Computed values

YAu2 (space group Cmcm, orthorhombic) by r2SCAN → states at the Fermi level per eV per atom of its element (Y 4d) 0.88, states at the Fermi level per eV per atom of its element (Au 5d) 0.061
CrNiPd3 (space group C2/c, monoclinic) by r2SCAN → states at the Fermi level per eV per atom of its element (Cr 3d) 1.27, states at the Fermi level per eV per atom of its element (Ni 3d) 1.26, states at the Fermi level per eV per atom of its element (Pd 4d) 0.70
Sc4V2Ge3C3 (space group C2/c, monoclinic) by r2SCAN → states at the Fermi level per eV per atom of its element (Sc 3d) 0.46, states at the Fermi level per eV per atom of its element (V 3d) 1.24, states at the Fermi level per eV per atom of its element (Ge 4s) 0.013, states at the Fermi level per eV per atom of its element (Ge 4p) 0.16, states at the Fermi level per eV per atom of its element (C 2p) 0.093
Hf2VPt9 (space group P4/mmm, tetragonal) by r2SCAN → states at the Fermi level per eV per atom of its element (Hf 5d) 0.099, states at the Fermi level per eV per atom of its element (V 3d) 0.83, states at the Fermi level per eV per atom of its element (Pt 5d) 0.33
La3Au2Ge2 (space group C2/m, monoclinic) by r2SCAN → states at the Fermi level per eV per atom of its element (La 5d) 1.29, states at the Fermi level per eV per atom of its element (La 4f) 0.12, states at the Fermi level per eV per atom of its element (Au 5d) 0.088, states at the Fermi level per eV per atom of its element (Ge 4s) 0.041, states at the Fermi level per eV per atom of its element (Ge 4p) 0.35
ZrCu2P2 (space group Cmcm, orthorhombic) by r2SCAN → states at the Fermi level per eV per atom of its element (Zr 4d) 0.42, states at the Fermi level per eV per atom of its element (Cu 3d) 0.084, states at the Fermi level per eV per atom of its element (P 3p) 0.17
Ba8AuZn2 (space group C2/m, monoclinic) by r2SCAN → states at the Fermi level per eV per atom of its element (Ba 5d) 1.09, states at the Fermi level per eV per atom of its element (Au 5d) 0.051, states at the Fermi level per eV per atom of its element (Zn 3d) 0.005
Ba4Au3Ge (space group Pmm2, orthorhombic) by r2SCAN → states at the Fermi level per eV per atom of its element (Ba 5d) 0.69, states at the Fermi level per eV per atom of its element (Au 5d) 0.047, states at the Fermi level per eV per atom of its element (Ge 4s) 0.022, states at the Fermi level per eV per atom of its element (Ge 4p) 0.66
MgRu2Ge2 (space group P4/mbm, tetragonal) by r2SCAN → states at the Fermi level per eV per atom of its element (Ru 4d) 0.61, states at the Fermi level per eV per atom of its element (Ge 4s) 0.013, states at the Fermi level per eV per atom of its element (Ge 4p) 0.15
YMnS3 (space group Pnma, orthorhombic) by r2SCAN → states at the Fermi level per eV per atom of its element (Y 4d) 0.026, states at the Fermi level per eV per atom of its element (Mn 3d) 0.17, states at the Fermi level per eV per atom of its element (S 3p) 0.10
Sr2IrGa (space group R3m, rhombohedral) by r²SCAN+rVV10 → states at the Fermi level per eV per atom of its element (Sr 4d) 0.48, states at the Fermi level per eV per atom of its element (Ir 5d) 0.42, states at the Fermi level per eV per atom of its element (Ga 4s) 0.071, states at the Fermi level per eV per atom of its element (Ga 4p) 0.47
Co2VGe (space group P63/mmc, hexagonal) by r2SCAN → states at the Fermi level per eV per atom of its element (Co 3d) 0.60, states at the Fermi level per eV per atom of its element (V 3d) 0.43, states at the Fermi level per eV per atom of its element (Ge 4s) 0.009, states at the Fermi level per eV per atom of its element (Ge 4p) 0.12
MgAu4Zn2Al (space group R-3m) by r2SCAN → states at the Fermi level per eV per atom of its element (Au 5d) 0.054, states at the Fermi level per eV per atom of its element (Zn 3d) 0.006, states at the Fermi level per eV per atom of its element (Al 3p) 0.26
LaCu3Zn (space group I4mm, tetragonal) by r2SCAN → states at the Fermi level per eV per atom of its element (La 5d) 1.08, states at the Fermi level per eV per atom of its element (La 4f) 0.094, states at the Fermi level per eV per atom of its element (Cu 3d) 0.075, states at the Fermi level per eV per atom of its element (Zn 3d) 0.007
Zr5CoZn4 (space group P4/mmm) by r2SCAN → states at the Fermi level per eV per atom of its element (Zr 4d) 0.71, states at the Fermi level per eV per atom of its element (Co 3d) 0.24, states at the Fermi level per eV per atom of its element (Zn 3d) 0.008
Ti3Pd4Sb4 (space group Pm, monoclinic) by r2SCAN → states at the Fermi level per eV per atom of its element (Ti 3d) 0.62, states at the Fermi level per eV per atom of its element (Pd 4d) 0.11, states at the Fermi level per eV per atom of its element (Sb 5s) 0.008, states at the Fermi level per eV per atom of its element (Sb 5p) 0.13